{"formula": "C54 TiGe2", "sg": "Fddd", "xc": "anisotropic Eliashberg theory in PBEsol", "anisotropic Eliashberg T_c [K]": 0.0}
{"formula": "CB4Cl6O", "sg": "R3m", "xc": "HSE06+D3", "frequency of the lowest Γ-point optical mode (negative values denote imaginary frequencies) [cm^-1]": 27.16}
{"formula": "YRh3Si2", "sg": "Imma", "xc": "r2SCAN meta-GGA", "phonon energy at 50% accumulation of the 77 K electrical resistivity [meV]": 9.6}
{"formula": "Ti8C3As2N3", "sg": "P-3m1", "xc": "r2SCAN meta-GGA", "V_zz at the As nucleus [×10²¹ V/m²]": -9.84, "EFG asymmetry parameter η at the As site": 0.00, "unsigned quadrupole coupling constant (QCC) of As [MHz]": 74.0, "highest As NQR frequency [MHz]": 37.0}
{"formula": "Y3Cu2Zn7", "sg": "R-3m", "xc": "r2SCAN meta-GGA", "intensity reflection coefficient at 450 nm [%]": 32, "intensity reflection coefficient at 550 nm [%]": 57, "intensity reflection coefficient at 633 nm [%]": 70, "intensity reflection coefficient at 650 nm [%]": 71}
{"formula": "InGa2AlN2As2", "sg": "Pm", "case": "at a pressure of 6 GPa", "xc": "GGA-PBEsol", "frequency of the lowest Γ-point optical mode (negative values denote imaginary frequencies) [cm^-1]": 41.29}
{"formula": "CuGa5O8", "sg": "F-43m", "case": "at 600 K", "xc": "r2SCAN meta-GGA", "force from third-order IFCs as % of that from second-order IFCs at classical thermal displacements": 23, "percent of heat-carrying phonon scattering due to four-phonon processes": 20, "wave-like tunneling share of κ_L in percent": 30}
{"formula": "Rh2AgCu3", "sg": "P4/mmm", "xc": "r2SCAN meta-GGA", "ΔE_f [eV atom⁻¹]": 0.11}
{"formula": "Fr2PtS2", "sg": "Immm", "xc": "r²SCAN+rVV10 shifted to the HSE06 gap", "calculated blueshift of the absorption onset from the bandgap [eV]": 0.46, "absorption threshold for vertical transitions at α = 10 μm⁻¹ [eV]": 3.52, "direct absorption coefficient at 589 nm [per μm]": 0.00, "ideal PCE at 0.5 μm absorber thickness (direct transitions only) [%]": 6.6}
{"formula": "LiPuCl6", "sg": "P-31m", "xc": "r²SCAN+rVV10", "ab-plane hole mass [mₑ]": 17, "c-axis hole effective mass [mₑ]": 2.6}
{"formula": "Fm-3m TaC(100) on R-3m LaCuO2(01-12)", "xc": "r²SCAN+rVV10", "d_min (film–substrate) [Å]": 1.89, "potential step due to the interface dipole [eV]": 1.05}
{"formula": "rhombohedral KNbO3", "sg": "R3m", "case": "-1.5% (11-20) biaxial strain", "xc": "r²SCAN+D3(BJ)", "remark": "doubtful", "directional harmonic mean hole mass ⟨1/m_h*⟩⁻¹ [mₑ]": 1.523}